lakargiite (calcium zirconium trioxide), Dy at the Ca position, in the growth that favours it most
functional: r²SCAN with HSE06 band edges
remark: further charges may be stable
formation energy with the Fermi level at midgap: -1.67 eV

ZnGaON (Pca2_1, #29), vacancy on the Ga sublattice, in equilibrium with the phases into which the crystal would decompose
functional: r²SCAN with HSE06 band edges
remark: further charges may be stable
formation energy with the Fermi level at midgap: 6.55 eV

Ga2AlN3 (Imm2, #44), Mg at the Ga position, in the growth that favours it most
functional: r²SCAN with HSE06 band edges
remark: further charges may be stable
formation energy with the Fermi level at midgap: 0.85 eV

β-mercury(II) sulfide (F-43m, #216), N at the S position, in the growth that favours it most
functional: r²SCAN+rVV10 with HSE06 band edges
formation energy with the Fermi level at midgap: 3.78 eV

AgTaS3 (Cmcm, #63), P at the S position, site 8f at 0 0.33 0.57, in the growth that favours it most
functional: r²SCAN with HSE06 band edges
remark: further charges may be stable
formation energy with the Fermi level at midgap: 1.96 eV

galena (PbS) (Fm-3m), interstitial W, in the growth that favours it most
functional: r²SCAN+rVV10 with HSE06 band edges
remark: further charges may be stable
formation energy with the Fermi level at midgap: 3.54 eV

AcBi3S6 (P21/m), Mg on Ac's site, in the growth that favours it most
functional: r²SCAN+rVV10 with HSE06 band edges
formation energy with the Fermi level at midgap: 1.28 eV

orthorhombic bismuth vanadium tetraoxide, vacancy on the Bi sublattice, in the growth that favours it most
functional: r²SCAN with HSE06 band edges
remark: further charges may be stable
formation energy with the Fermi level at midgap: 2.05 eV

BaSbO2Cl (Cmcm, #63), Sn at the Sb position, in the growth that favours it most
functional: r²SCAN with HSE06 band edges
formation energy with the Fermi level at midgap: 0.63 eV

Sr4RhTaO8 (Cmmm, #65), vacancy on the Sr sublattice, site 4j at 0 0.15 0.5, in the growth that favours it most
functional: r²SCAN with HSE06 band edges
remark: further charges may be stable
formation energy with the Fermi level at midgap: -0.08 eV

CdZnTe2 (R3m, #160), Cr at the Zn position, in the growth that favours it most
functional: r²SCAN+rVV10 with HSE06 band edges
remark: further charges may be stable
formation energy with the Fermi level at midgap: 0.71 eV

CsBF4 (Pnma), O on F's site, site 4c at 0.12 0.25 0.56, in the growth that favours it most
functional: r²SCAN with HSE06 band edges
formation energy with the Fermi level at midgap: 1.84 eV

CuScSb2S5 (Cmc21), Mg on Sc's site, in the growth that favours it most
functional: r²SCAN+rVV10 with HSE06 band edges
remark: further charges may be stable
formation energy with the Fermi level at midgap: 0.43 eV

Nb2Pd3Se8 (Pbam, #55), Cr at the Nb position, in the growth that favours it most
functional: r²SCAN with HSE06 band edges
formation energy with the Fermi level at midgap: 0.86 eV

Cd2OSe (I-42d, #122), Ce at the Cd position, in the growth that favours it most
functional: r²SCAN with HSE06 band edges
remark: further charges may be stable
formation energy with the Fermi level at midgap: 0.74 eV

AgBO2 (Cc), Be on B's site, in equilibrium with the phases into which the crystal would decompose
functional: r²SCAN with HSE06 band edges
remark: further charges may be stable
formation energy with the Fermi level at midgap: 0.05 eV